| Formula | Space group | Case | Theory | Remark | Result |
|---|---|---|---|---|---|
| ordered Nb3Ga0.5Al0.5 | Pm-3 | - | r²SCAN | - | formation energy -0.23 eV atom⁻¹ |
| Mn2Fr3Br7 | I4/mmm | - | r²SCAN+U+rVV10 | - | calculated E_g^dir 3.93 eV; bandgap calculated with spin–orbit coupling (SOC) 3.68 eV |
| anti-K2NiF4-type Sr4P2O | - | - | r²SCAN and r²SCAN+rVV10 | - | largest ω_LO among the polar modes 428 cm⁻¹ |
| Hf2CsBr9 | P2/c | - | r²SCAN and r²SCAN+rVV10 | - | ε(0) 6.1 |
| VLi2NaF6 | R3 | - | HSE06 | - | largest absolute integrated magnetization in any V atomic sphere 1.55 μB |
| Ag3BaF12 | R-3c | - | HSE06 | - | calculated bandgap E_g for a single spin orientation 3.98 eV |
| Pu3Si2 | P4/mbm | - | N12 | - | net magnetic moment μ 3.13 μB per atom |
| ordered Hf0.25Ti0.75O2 | P-1 | vacancy on the O sublattice, site 2i at 0.42 0.63 0.65 | r²SCAN with HSE06 band edges | further charges may be stable | charge-state transition level (+2/+1) referenced to the VBM 3.16 eV; charge-state transition level (+2/+1) under the CBM 0.90 eV |